{"formula": "AlB2-type ScB2", "xc": "LDA", "cell volume V (3 atoms) [Å³]": 28.69}
{"formula": "CsKBrI", "sg": "R3m, no. 160", "xc": "r²SCAN", "volume of the unit cell (hexagonal axes) [Å³]": 558.7, "number of formula units Z": 3}
{"formula": "PtIn2", "sg": "Fm-3m", "xc": "BLYP", "volume of the unit cell (Z = 4) [Å³]": 289.9}
{"formula": "CrSnSeO4", "sg": "P1, no. 1", "xc": "r²SCAN+U+rVV10", "unit cell volume (Z = 8) [Å³]": 753.2, "volume per atom [Å³]": 13.45}
{"formula": "La3Au2", "sg": "P4/mbm, no. 127", "xc": "r²SCAN", "unit cell volume (10 atoms) [Å³]": 292.4}
{"formula": "zinc-blende CuCl", "sg": "F-43m", "xc": "PBEsol", "unit cell volume (Z = 4) [Å³]": 147.9}
{"formula": "MgLaAlO4", "sg": "I4mm, no. 107", "xc": "PBEsol", "unit cell volume [Å³]": 165.8, "number of atoms in the cell": 14}
{"formula": "Ba2IrCuCd4", "sg": "Amm2, no. 38", "xc": "PBEsol", "unit cell volume [Å³]": 394.0, "number of formula units Z": 2}
{"formula": "BaCuSn3", "sg": "I4mm, no. 107", "xc": "PET-OMat-S (machine-learned potential)", "conventional cell volume (Z = 2) [Å³]": 275.8}
{"formula": "PtBiSb", "sg": "P2_13, no. 198", "xc": "r²SCAN", "volume of the conventional unit cell (Z = 4) [Å³]": 292.6}
{"formula": "HfZrN2", "sg": "Pmma, no. 51", "xc": "PBEsol", "unit cell volume [Å³]": 92.64, "number of formula units Z": 2, "volume per atom [Å³]": 11.58}
{"formula": "La2Sb2O7", "sg": "P1", "xc": "r²SCAN", "volume of the unit cell [Å³]": 166.2, "number of formula units Z": 1, "volume per atom [Å³]": 15.11}
{"formula": "ZrHfGeSiO8", "sg": "Pmmm, no. 47", "xc": "SevenNet-0 (machine-learned potential)", "volume of the conventional unit cell [Å³]": 133.4, "number of formula units Z": 1}
{"formula": "KRbMg2Sb2", "sg": "P4mm", "xc": "r²SCAN+D3(BJ)", "unit cell volume [Å³]": 193.3, "number of formula units Z": 1, "volume per atom [Å³]": 32.22}
{"formula": "NbIr2Co", "sg": "P4/mmm, no. 123", "xc": "r²SCAN", "cell volume (Z = 1) [Å³]": 55.61, "volume per atom [Å³]": 13.90}
{"formula": "SeS2", "sg": "C2, no. 5", "xc": "r²SCAN", "volume of the conventional unit cell [Å³]": 168.4, "number of formula units Z": 2}
{"formula": "cubic perovskite BaIrO3", "xc": "r²SCAN", "conventional cell volume (5 atoms) [Å³]": 65.91, "volume per atom [Å³]": 13.18}
{"formula": "SnIrSSe3", "sg": "Pm", "xc": "optB86b-vdW", "cell volume V (Z = 1) [Å³]": 129.5}
{"formula": "FeBC", "sg": "P63mc", "xc": "MACE-MPA-0 (machine-learned potential)", "remark": "doubtful: it relaxed to a cell whose proportions differ from the given one's by over 8%", "cell volume V (6 atoms) [Å³]": 41.85, "volume per atom [Å³]": 6.974}
{"formula": "Si2CGe", "sg": "P-4m2", "xc": "GFN1-xTB (tight binding)", "volume of the unit cell (4 atoms) [Å³]": 65.24}
{"formula": "GeHf3O8", "sg": "C2", "xc": "PET-OMat-S (machine-learned potential)", "conventional cell volume [Å³]": 669.8, "number of atoms in the cell": 24}
{"formula": "C16H12N2O8PtS4", "sg": "P-1, no. 2", "xc": "HSE06+D3(BJ)", "remark": "doubtful: the cell isn't fully relaxed", "conventional cell volume [Å³]": 485.8, "number of atoms in the cell": 43, "volume per atom [Å³]": 11.30}
{"formula": "LaZr3N5", "sg": "P2/m", "xc": "r²SCAN", "cell volume V [Å³]": 273.2, "number of formula units Z": 2, "volume per atom [Å³]": 15.18}
{"formula": "tetragonal SiS2", "xc": "PET-OMat-S+D3(BJ) (machine-learned potential)", "volume of the conventional unit cell (Z = 4) [Å³]": 256.1}